compound; space group; theory; bulk over shear modulus; longitudinal sound speed [km/s]; transverse sound speed [km/s]; mean sound speed [km/s]; Debye temperature [K]; minimum lattice thermal conductivity [W/(m K)]
AlYGeO5; Pbam, No. 55; DFT-r2SCAN; 1.84; 8.05; 4.52; 5.03; 682; 2.0